r2SCAN shifted to the HSE06 gap run on sodium barium platinum hydride NaBaPtH₃ in P6₃/mmc finished: long-wavelength refractive index = 2.44, high-frequency relative permittivity = 5.93, refractive index at 589 nm = 2.72, zero-frequency electronic birefringence Δn(0) = 0.123, optical birefringence at 589 nm = 0.101, direct absorption edge (α = 1 μm⁻¹) = 2.57 eV
r2SCAN meta-GGA run on Ca5Mg2Al in Pbam finished: mean Bader atomic volume of calcium = 19.3 Å^3, mean Bader atomic volume of magnesium = 53.1 Å^3, mean Bader atomic volume of aluminum = 58.2 Å^3
r2SCAN+U run on CsTiP₂O₇ in P2₁/c finished: site-averaged Ti spin moment (incl. induced contributions) = 1 μB
r2SCAN+rVV10 run on potassium gold vanadium sulfide K₂AuVS₄ in Fddd finished: per-atom electron population of the occupied K(3p) states = 6.0, occupied K 3p band centre relative to the VBM = -14.10 eV, per-atom electron population of the occupied Au(5d) states = 9.4, occupied Au 5d band centre relative to the VBM = -4.36 eV, per-atom electron population of the occupied V(3d) states = 3.8, occupied V 3d band centre relative to the VBM = -3.06 eV
r2SCAN meta-GGA run on LiLa2CuO2S2 in P-4m2, +1.6% biaxial strain in the (100) plane (remark: without LO-TO splitting) finished: highest Γ-point phonon frequency = 480 cm^-1
r2SCAN+rVV10 run on silver cadmium tin telluride Ag₂CdSnTe₄ in I-42m finished: calculated direct band gap = 0.15 eV, calculated band gap in the presence of spin-orbit coupling = 0.00 eV
strained cells' levels (r2SCAN, without spin-orbit coupling) run on Ag₂CdSiSe₄ in I-42m finished: valence-band deformation potential = 2.2 eV
r2SCAN+U run on MgFe2PdO6 in R3 finished: average Mg vibrational frequency ωav = 335 cm^-1, average Fe vibrational frequency ωav = 245 cm^-1, average Pd vibrational frequency ωav = 263 cm^-1, average O vibrational frequency ωav = 452 cm^-1
r2SCAN+U run on FeRe3O12 in P63/m (remark: the magnetic order is undecided) finished: magnetization M = 0.31 μB per atom
r2SCAN meta-GGA run on amorphous Fe66B24Si10 (remark: a learned potential made the glass) finished: mass density (ρ) = 6.859 g/cm³, average coordination number Z = 11.815, average bond length = 2.433 angstrom, energy of formation from the elements = -0.045 eV per atom
r2SCAN meta-GGA run on LaCu3Zn2 in P6/mmm finished: real dielectric function ε1(633 nm) = -9.6, imaginary dielectric function ε2(633 nm) = 9.2
r2SCAN meta-GGA run on magnesium zirconium nickel antimonide MgZrNi₂Sb₂ in I-42d finished: heat capacity per unit mass at constant volume and 298 K = 0.294 kJ/(kg K)
r2SCAN meta-GGA run on Ga₅Al₃SiO₁₄ in R3, (10-14) face finished: surface energy = 1.52 J m⁻²
DFT (PBEsol) run on intermetallic Ca₂ZnY in P4mm finished: near-Fermi-level density of states (DOS, window half-width ≈ 0.2 eV) = 1.184 states/eV per atom, ⟨vF⟩ = 1.826 10⁵ m/s, isotropic shear modulus μ (Hill approximation) = 18.04 GPa, E_Hill = 45.12 GPa, elastic stiffness c11 = 55.96 GPa, elastic stiffness c12 = 16.21 GPa
r2SCAN meta-GGA run on intermetallic Sr₂RhPtZn₆ in Fm-3m finished: N(EF) = 0.29 per eV per atom
rVV10 run on TiReS₃Se in P3m1 finished: near-Fermi-level density of states (DOS, window half-width ≈ 0.2 eV) = 0.686 states/eV per atom, degree of spin polarisation around EF = 42.89 %, isotropic shear modulus μ (Hill approximation) = 18.98 GPa, E_Hill = 50.69 GPa, elastic stiffness c11 = 115.9 GPa, elastic stiffness c12 = 76.18 GPa